DFT results

compound, symmetry, theory, total magnetic moment per formula unit [μB]
lithium niobate-type magnesium titanium trioxide, -, DFT-HSE06, 0.00
CaNiO2, R-3m, r2SCAN+U, 0.00
Fe3Ge, Pm-3m, r2SCAN+SOC, 7.79
CoPtNi2, I4/mmm, DFT-r2SCAN, 3.84